Simulation summary

Formula	Symmetry	Case	Method	Remark	Result
AlBa$_2$SbSe$_5$	Cmc2$_1$	V$_{Al}$ defect	r2SCAN+rVV10 with HSE06 band edges	further charges may be stable	unpaired-electron count n$_{unp}$ at a net charge of +1 0.00; unpaired-electron count n$_{unp}$ at a net charge of -2 1; unpaired-electron count n$_{unp}$ at a net charge of -3 0.00
SrSi$_7$P$_{10}$	P1	As$_{Si}$ defect, site 1a: 0.42 0.3 0.74	r2SCAN with HSE06 band edges	-	unpaired-electron count n$_{unp}$ at a net charge of +1 0.00; unpaired-electron count n$_{unp}$ at a net charge of 0 1